Simulation summary

CoF3 in P4/mbm / r²SCAN+U / magnetic moment: 0.0 μB per atom
AcSiSe3 in P2_1/c / r²SCAN+rVV10 / magnetic moment: 0.0 μB per atom
Ni4Co5Ir in P3m1, at p = 7.5 GPa / DFT-r2SCAN / magnetic moment: 1.2 μB per atom
TaMnNi5Rh in Pmmm, +1.6% uniaxial strain along [010] / SCAN / magnetic moment: 0.7 μB per atom
Ag3Pd6Fe in P2_1/m / DFT-r2SCAN / magnetic moment: 0.5 μB per atom
CrMn4Si3 in I4/mcm / DFT-PBEsol / magnetic moment: 0.5 μB per atom
Al2OSe2 in P-3m1 / DFT-HSE06 / magnetic moment: 0.0 μB per atom
CuAl2-type FeGe2 / PBEsol+SOC / magnetic moment: 0.4 μB per atom
MnFr4Sb2Cl12 in R-3m / r²SCAN+U+rVV10 / magnetic moment: 0.0 μB per atom
Cu7Nb in Fm-3m / HISS / magnetic moment: 0.3 μB per atom
VHfGe in I4/mmm / DFT-r2SCAN / magnetic moment: 0.0 μB per atom
Mg2Ir5B2As in P4/mbm / DFT-r2SCAN / magnetic moment: 0.0 μB per atom
Rh3Th3Sb4 in I-43d / DFT-r2SCAN / magnetic moment: 0.0 μB per atom
AgAuF2 in R-3m / r²SCAN+rVV10 / magnetic moment: 0.0 μB per atom
ThLaC in R3m / r²SCAN+rVV10 / magnetic moment: 0.2 μB per atom
Pt3FeB2 in Fmm2, in the FeNi3B2 lattice / DFT-PBEsol / magnetic moment: 0.1 μB per atom